DFT results

Within G0W0@PBEsol, TaTi2Ge2 [P4/mbm] (start: PBEsol) is found to have an electron lifetime at 2 eV (G0W0 on PBEsol) of 6.8 fs, an electron IMFP at 2 eV from PBEsol-based G0W0 of 1.3 nm, a PBEsol+G0W0 quasiparticle lifetime of holes 2 eV below the Fermi level of 5.8 fs, a hole λ_inel (2 eV, G₀W₀ on PBEsol) of 1.7 nm and an electron IMFP at 5 eV from PBEsol-based G0W0 of 0.4 nm.